Calculated properties

formula, space group, method, result
samarium iron cobalt boride SmFe2Co2B, "Cmm2, orthorhombic", r²SCAN, unit cell volume 314.6 Å³; number of formula units Z 4; volume per atom 13.11 Å³
yttrium rhenium platinum silicide Y2RePt3Si4, "P-4m2, tetragonal", SevenNet-0 (machine-learned potential), unit cell volume (10 atoms) 173.5 Å³